## RuRh$_2$Ba$_3$O$_9$ (R3m, rhombohedral)
r2SCAN results
electrons per atom (filled shells, Ba 5p): 5.9
band centre from the valence band top (filled shells, Ba 5p): -11.87 eV
electrons per atom (filled shells, Rh 4d): 7.1
band centre from the valence band top (filled shells, Rh 4d): -3.48 eV
electrons per atom (filled shells, Ru 4d): 5.7
band centre from the valence band top (filled shells, Ru 4d): -4.69 eV

## Zn$_2$PdSr$_3$ (Pnma, orthorhombic)
r2SCAN results
electrons per atom (filled shells, Pd 4d): 9.7
band centre from the Fermi level (filled shells, Pd 4d): -3.04 eV
electrons per atom (filled shells, Zn 3d): 10
band centre from the Fermi level (filled shells, Zn 3d): -7.37 eV

## Fe$_2$BaCsBr$_8$ (P1, triclinic)
r2SCAN+U+rVV10 results
electrons per atom (filled shells, Cs 5p): 6.0
band centre from the valence band top (filled shells, Cs 5p): -7.36 eV
electrons per atom (filled shells, Ba 5p): 6.0
band centre from the valence band top (filled shells, Ba 5p): -12.36 eV
electrons per atom (filled shells, Fe 3d): 6.1
band centre from the valence band top (filled shells, Fe 3d): -5.08 eV

## C$_{14}$H$_8$Cl$_4$N$_2$OS (P$\bar{1}$, triclinic)
r2SCAN+rVV10 results
electrons per atom (filled shells, C 2p): 2.6
band centre from the valence band top (filled shells, C 2p): -5.29 eV
electrons per atom (filled shells, H 1s): 0.6
band centre from the valence band top (filled shells, H 1s): -6.43 eV
electrons per atom (filled shells, O 2p): 4.6
band centre from the valence band top (filled shells, O 2p): -3.88 eV

## Be$_2$RbCsAs$_2$ (Cm, monoclinic)
r2SCAN+rVV10 results
electrons per atom (filled shells, As 4p): 4.0
band centre from the valence band top (filled shells, As 4p): -1.88 eV

## ZnCu$_2$Ti (F$\bar{4}$3m, cubic)
r2SCAN results
electrons per atom (filled shells, Ti 3d): 3.3
band centre from the Fermi level (filled shells, Ti 3d): -1.79 eV
electrons per atom (filled shells, Cu 3d): 9.7
band centre from the Fermi level (filled shells, Cu 3d): -3.24 eV
electrons per atom (filled shells, Zn 3d): 9.9
band centre from the Fermi level (filled shells, Zn 3d): -7.56 eV

## K2Sc2Sb2S (I4/mmm)
r2SCAN+rVV10 results
electrons per atom (filled shells, Sb 5p): 4.3
band centre from the Fermi level (filled shells, Sb 5p): -1.68 eV
electrons per atom (filled shells, S 3p): 4.8
band centre from the Fermi level (filled shells, S 3p): -4.75 eV

## Y3Sn7 (Cmmm)
r2SCAN results
electrons per atom (filled shells, Y 4d): 2.2
band centre from the Fermi level (filled shells, Y 4d): -2.50 eV
electrons per atom (filled shells, Sn 5s): 1.5
band centre from the Fermi level (filled shells, Sn 5s): -7.21 eV
electrons per atom (filled shells, Sn 5p): 2.6
band centre from the Fermi level (filled shells, Sn 5p): -2.90 eV

## CaRhPtGa2 (P4/nmm)
r2SCAN results
electrons per atom (filled shells, Ga 4p): 2.2
band centre from the Fermi level (filled shells, Ga 4p): -3.26 eV

## CeCaNaCl$_6$ (P$\bar{3}$1c, trigonal)
r2SCAN+U results
electrons per atom (filled shells, Ce 5d): 1.5
electrons per atom (filled shells, Ce 4f): 1.2
band centre from the valence band top (filled shells, Ce 4f): -0.22 eV
electrons per atom (filled shells, Cl 3p): 5.6
band centre from the valence band top (filled shells, Cl 3p): -2.99 eV

## AgVSb (P4/nmm, tetragonal)
r2SCAN results
electrons per atom (filled shells, V 3d): 4.0
band centre from the Fermi level (filled shells, V 3d): -1.61 eV
electrons per atom (filled shells, Ag 4d): 9.9
band centre from the Fermi level (filled shells, Ag 4d): -4.34 eV
electrons per atom (filled shells, Sb 5s): 1.7
band centre from the Fermi level (filled shells, Sb 5s): -9.61 eV

## C$_{16}$H$_{12}$N$_4$O$_{22}$Rb$_2$U (P$\bar{1}$, triclinic)
r2SCAN+U results
electrons per atom (filled shells, H 1s): 0.4
band centre from the valence band top (filled shells, H 1s): -7.04 eV